When AgMnF6 [P-1] is calculated with r2SCAN+U, the unit cell volume (8 atoms) is 101.4 Å³. When Co19Cu5O32 [No. 8] is calculated with r2SCAN+U, the unit cell volume is 1045 Å³ and the number of atoms in the cell is 112. When InMgPt2 [No. 25] is calculated with hybrid DFT (HSE06), the volume of the unit cell (4 atoms) is 66.74 Å³ and the volume per atom is 16.68 Å³. When Co2Ge3Pt5Si5 [No. 160] is calculated with GAM, the cell volume (hexagonal axes) is 719.2 Å³ and the number of atoms in the cell is 45. We ran r2SCAN+D3(BJ) on Sn4PtS10 [C2/m] and found that its volume of the unit cell is 666.2 Å³ and its number of atoms in the cell is 30. We ran SevenNet-0 (machine-learned potential) on cesium hexafluorobromate(V) [No. 166] and found that its cell volume V (hexagonal axes, Z = 3) is 517.9 Å³ and its volume per atom is 21.58 Å³. When Cu5PdSn6 [No. 164] is calculated with PET-OMAD-S (machine-learned potential), the unit cell volume is 221.9 Å³ and the number of formula units Z is 1. We ran rev-vdW-DF2 on Co2Se [No. 63] and found that its unit cell volume (Z = 4) is 182.2 Å³.